Te2Se in R3m, -1.2% biaxial strain in the (0001) plane by rev-vdW-DF2 -> volume 30.2 Å³/atom
L12 Mn3Ge by optB86b-vdW -> volume 11.9 Å³/atom
LaSc4Se6 in Cmcm by DFT (r2SCAN) -> volume 22.7 Å³/atom
Na2ZnPH in P2_1/m by hybrid DFT (HSE06) -> volume 17.2 Å³/atom
LiThNSe in R-3m by optB88-vdW -> volume 19.2 Å³/atom
CsK2Br3 in Immm, at 4 GPa by MACE-MPA-0 (machine-learned potential) -> volume 34.3 Å³/atom
Hf2Te3 in R-3 by r2SCAN+rVV10 -> volume 27.6 Å³/atom
ZrV2Mn in P4/mmm by BEEF-vdW -> volume 15.0 Å³/atom
Y4AgIn3 in P4/mmm by DFT (r2SCAN) -> volume 25.9 Å³/atom
SrCr2O5 in P21/m by hybrid DFT (HSE06) -> volume 13.1 Å³/atom
Ca2LaTaO6 in R-3 by SevenNet-l3i5+D3(BJ) (machine-learned potential) -> volume 14.5 Å³/atom
CsNa2BiBr6 in R3 by r2SCAN+D4 -> volume 34.8 Å³/atom
Sr7Ag3 in P6_3mc by DFT (r2SCAN) -> volume 40.7 Å³/atom
Cd5HgS3Te3 in Cm by DFT (r2SCAN) -> volume 30.1 Å³/atom
Ru9Ni in P-6m2, -1.2% biaxial strain in the (0001) plane by DFT (PBEsol) -> volume 12.9 Å³/atom
W3CrSi2C6 in P3m1 by DFT (r2SCAN) -> volume 11.8 Å³/atom